At the LDA level, In4Bi3Sb (P-43m) shows a unit cell volume of 289.1 Å³, a number of formula units Z of 1 and a volume per atom of 36.13 Å³.

At the r2SCAN+rVV10 level, Rb2NaBi (P63/mmc) shows a cell volume of 340.3 Å³ and a number of atoms in the cell of 8.

According to B3LYP, potassium metaborate (KBO₂) (R-3c, no. 167) has a cell volume V (hexagonal axes) of 1076 Å³, a number of formula units Z of 18 and a volume per atom of 14.94 Å³.

According to PBEsol, ScGa2Al3N6 (Cm) has a cell volume (24 atoms) of 273.1 Å³ and a volume per atom of 11.38 Å³.

According to rev-vdW-DF2, Sn2SiC (P-6m2) has a unit cell volume of 97.38 Å³ and a number of formula units Z of 1.

According to PET-OMat-S (machine-learned potential), Cu₄Ag₃Rh (Pmm2, no. 25) has a unit cell volume of 115.0 Å³ and a number of formula units Z of 1.

According to rev-vdW-DF2, NaCl-type molybdenum mononitride has a unit cell volume (8 atoms) of 81.68 Å³.

According to rSCAN, ZnPdAgMg (F-43m, no. 216) has a volume of the conventional unit cell (16 atoms) of 249.8 Å³ and a volume per atom of 15.61 Å³.

At the GAM level, MoW₂Nb₂Ta (Amm2, no. 38) shows a volume of the unit cell of 202.7 Å³, a number of formula units Z of 2 and a volume per atom of 16.89 Å³.

According to PBEsol, Mn₄AgO₈ (R-3m, no. 166) has a cell volume (hexagonal axes, Z = 3) of 472.5 Å³.

According to r2SCAN, ScAg₂AsSe₄ (Imma, no. 74) has a unit-cell volume of 694.0 Å³ and a number of atoms in the cell of 32.

At the r2SCAN level, CaRh6Si4 (P-6m2) shows a unit cell volume of 158.3 Å³ and a number of formula units Z of 1.